orthorhombic lanthanum indium telluride La₃InTe₆ [Cmc2₁] | r²SCAN+rVV10 | Pugh's ratio B/G 2.21 | longitudinal sound velocity 3.27 km/s | shear wave velocity 1.74 km/s | average sound speed v_avg 1.94 km/s | Θ_D 174 K | minimum lattice thermal conductivity κ_min 0.34 W/m·K
Ni2Rh2AsP [P4mm] | DFT-r2SCAN | 11 component of the elastic stiffness tensor in Voigt notation 289 GPa | 12 component of the elastic stiffness tensor in Voigt notation 169 GPa | 13 component of the elastic stiffness tensor in Voigt notation 171 GPa | 33 component of the elastic stiffness tensor in Voigt notation 400 GPa | 44 component of the elastic stiffness tensor in Voigt notation 78.9 GPa | 66 component of the elastic stiffness tensor in Voigt notation 94.1 GPa
Au2Ag7 [P-62m] | EAM (force field) | cell volume per atom 17 Å³ per atom
tetragonal TbBi₂O₄Cl [P4/mmm], 600 K | DFT-r2SCAN | median mean free path (MFP) of heat-conducting phonons 12 nm | median group velocity v_g of the heat carriers 2.2 km/s | median phonon scattering time for heat-carrying modes 5.9 ps